tetragonal AlGaMgSe4 [I-4], 600 K; r2SCAN+rVV10; lattice contribution to the thermal conductivity along a within one grain of size 100 nm: 2.1 W/mK; κ_L along b in a single 100 nm grain: 2.1 W/mK; lattice contribution to the thermal conductivity along c within one grain of size 100 nm: 2.9 W/mK
Li3AlSiO5 [Pna21], at 600 K; DFT (r2SCAN); lattice contribution to the thermal conductivity along a within one grain of size 100 nm: 5.0 W/mK; κ_L along b in a single 100 nm grain: 4.0 W/mK; lattice contribution to the thermal conductivity along c within one grain of size 100 nm: 6.5 W/mK
rhombohedral NiMn2Ti3P6O24 [R3], 600 K; r2SCAN+U; lattice contribution to the thermal conductivity along a within one grain of size 100 nm: 1.6 W/mK; κ_L along b in a single 100 nm grain: 1.6 W/mK; lattice contribution to the thermal conductivity along c within one grain of size 100 nm: 1.4 W/mK
tetragonal Al3CuP2Se2 [P-4m2], 600 K; DFT (r2SCAN); lattice contribution to the thermal conductivity along a within one grain of size 100 nm: 3.5 W/mK; κ_L along b in a single 100 nm grain: 3.5 W/mK; lattice contribution to the thermal conductivity along c within one grain of size 100 nm: 1.0 W/mK
tetragonal BeZnSi2N4 [I-4], 300 K; DFT (r2SCAN); lattice contribution to the thermal conductivity along a within one grain of size 100 nm: 19 W/mK; κ_L along b in a single 100 nm grain: 19 W/mK; lattice contribution to the thermal conductivity along c within one grain of size 100 nm: 20 W/mK
RbAgO [I4/mmm], at 300 K; DFT (r2SCAN); lattice contribution to the thermal conductivity along a within one grain of size 100 nm: 1.4 W/mK; κ_L along b in a single 100 nm grain: 1.4 W/mK; lattice contribution to the thermal conductivity along c within one grain of size 100 nm: 1.5 W/mK
monoclinic InCuBaF7 [C2/c], 300 K; DFT (r2SCAN); lattice contribution to the thermal conductivity along a within one grain of size 100 nm: 1.7 W/mK; κ_L along b in a single 100 nm grain: 1.5 W/mK; lattice contribution to the thermal conductivity along c within one grain of size 100 nm: 1.5 W/mK
hexagonal Hg2NaO2I [P6_222], 300 K; DFT (r2SCAN); lattice contribution to the thermal conductivity along a within one grain of size 100 nm: 2.5 W/mK; κ_L along b in a single 100 nm grain: 2.5 W/mK; lattice contribution to the thermal conductivity along c within one grain of size 100 nm: 0.97 W/mK